First-principles data

InPdZr₆ in Pm-3, #200, neutral Pd-site vacancy (V(Pd)), 32-site supercell
functional: DFT-r2SCAN
mean outward displacement of first-shell atoms from the defect site: 0.073 Å
maximum host-atom displacement Δr_max: 0.076 Å

MgSc3Au2 in Pmc21, neutral Mg vacancy, 24-atom cell
functional: DFT-r2SCAN
mean outward displacement of first-shell atoms from the defect site: -0.014 Å
maximum host-atom displacement Δr_max: 0.237 Å

O₈TiVW₂ in Imm2, #44, neutral O-site vacancy (v(O)) (site 2 of 4), 36-site supercell
functional: DFT-r2SCAN
mean outward displacement of first-shell atoms from the defect site: -0.493 Å
maximum host-atom displacement Δr_max: 0.724 Å

IrCo2Ni in I-4m2, neutral Co vacancy (site 1 of 2), 32-atom cell
functional: DFT-r2SCAN
mean outward displacement of first-shell atoms from the defect site: -0.025 Å
maximum host-atom displacement Δr_max: 0.042 Å